formula	space group	system	method	remark	result
Sn3Pb5O8	I4mm	-	DFT-r2SCAN	-	mass per unit volume 8.018 g cm⁻³; avg. NN distance rNN 2.234 Å; unit cell dimension a 7.829 Å; length of lattice vector c 10.27 Å; average of the 4 shortest interatomic distances from the Sn site 2.201 Å
PtSn3S7Se	R3m	-	optB88-vdW	-	computed lowest direct bandgap 0.786 eV
Sr3CaCu2O6	Cm	-	DFT-r2SCAN	-	magnetization M 0.00 μB per atom
orthorhombic BeSiN2	Pna21	-	DFT-r2SCAN	-	mean coefficient of linear thermal expansion at 200 K 1.8 ×10⁻⁶ K⁻¹; mean coefficient of linear thermal expansion at 300 K 3.5 ×10⁻⁶ K⁻¹; mean coefficient of linear thermal expansion at 400 K 4.8 ×10⁻⁶ K⁻¹; mean coefficient of linear thermal expansion at 500 K 5.5 ×10⁻⁶ K⁻¹; mean coefficient of linear thermal expansion at 700 K 6.4 ×10⁻⁶ K⁻¹; mean coefficient of linear thermal expansion at 1000 K 6.9 ×10⁻⁶ K⁻¹
Y6PS5	C2/m	-	DFT-r2SCAN	-	yttrium 4d density of states at the Fermi energy per eV per yttrium atom 0.65; phosphorus 3p density of states at the Fermi energy per eV per phosphorus atom 0.068; sulfur 3p density of states at the Fermi energy per eV per sulfur atom 0.068
Nb6CP2	P21/c	-	DFT-r2SCAN	-	400–700 nm absorption cross section per volume of a sphere in water in the small-particle limit 12 μm²/μm³; 700–1350 nm absorption cross section per volume of a sphere in water in the small-particle limit 4.1 μm²/μm³
Y2CoSn2	C2/m	-	DFT-r2SCAN	-	ρ × λ (worst axis) 54.3 ×10⁻¹⁶ Ω m²
CsTlF3	Fm-3m	-	DFT-r2SCAN	-	incompressibility 36 GPa
(101) Sr2MgTeO6 surface	I4/m	-	DFT-r2SCAN	may be polar	surface energy σ 2.10 J m-2
V3Mn4Ge	Pmmm	-	DFT-r2SCAN	-	μ_0M_s 0.53 T; spin polarization at EF 82 %
La5Pt6	Cmmm	-	DFT-r2SCAN	-	imaginary part of the interband dielectric function at 0.5 eV 53; imaginary part of the interband dielectric function at 0.75 eV 24; imaginary part of the interband dielectric function at 1 eV 15; imaginary part of the interband dielectric function at 1.25 eV 13; imaginary part of the interband dielectric function at 1.5 eV 11; imaginary part of the interband dielectric function at 2 eV 16
titanium(III) orthophosphate (TiPO4)	C2/c	-	r2SCAN+U	-	formation energy from the elements -2.83 eV per atom
stannic fluoride (SnF4)	I4/mmm	n-type carriers	r2SCAN with spin–orbit coupling	-	S (600 K, doping 1e+18 cm⁻³) -512 μV K⁻¹; S (600 K, doping 1e+19 cm⁻³) -316 μV K⁻¹; S (600 K, doping 1e+20 cm⁻³) -138 μV K⁻¹
Ag2InGaO4	P-3m1	-	r2SCAN with spin–orbit coupling	The undoped crystal's own electrons and holes change the coefficient by 10 μV/K or more up to 10¹⁸ per cm³ at 600 K and up to 10¹⁹ at 900 K, and the second set's often at heavier doping and lower temperature too. Those values, of which some even have their sign reversed, hang on the gap, and on giving electrons and holes the same relaxation time. r2SCAN usually makes a gap too narrow. HSE06 gives these bands a gap of 1.74 eV	undoped electrical conductivity over relaxation time along the a axis at 600 K 0.0041 ×10¹⁸ per Ω m s; undoped electrical conductivity over relaxation time along the a axis at 900 K 0.10 ×10¹⁸ per Ω m s; intrinsic σ/τ along c at 600 K 0.0056 ×10¹⁸ per Ω m s; intrinsic σ/τ along c at 900 K 0.14 ×10¹⁸ per Ω m s
SrCa2Mg6Sb6	P-31m	-	vdW-DF2	-	direction-averaged hole mass mh (harmonic mean) 0.244 mₑ; ΔE_mix vs. P-3m1 CaMg2Sb2 and P-3m1 SrMg2Sb2 3.541 meV/atom
Sm6RuO12	R-3	-	DFT-r2SCAN	4f moments left out; the magnetic order is undecided	magnetization M 0.11 μB per atom